First-principles data

r²SCAN predicts that 6R-CaSi$_2$ has a stiffness matrix element C$_{11}$ of 142 GPa, a stiffness matrix element C$_{12}$ of 51.2 GPa, a stiffness matrix element C$_{13}$ of 32.7 GPa, a stiffness matrix element C$_{33}$ of 98.0 GPa, a stiffness matrix element C$_{44}$ of 47.3 GPa and a stiffness matrix element C$_{14}$ of 13.4 GPa.
r2SCAN+U and HSE06 predicts that MnCr2TiO6 in R3 (remark: signs depend on the cell's orientation) has an e11 coefficient of -0.30 C m⁻², an e14 coefficient of 0.17 C m⁻², an e15 coefficient of -0.70 C m⁻², an e22 coefficient of -0.34 C m⁻², an e31 coefficient of -0.39 C m⁻² and an e33 coefficient of 0.23 C m⁻².